Within r2SCAN+rVV10, GdAgSe2 (I41md) is found to have a conventional cell volume of 393.4 Å³ and a number of atoms in the cell of 16.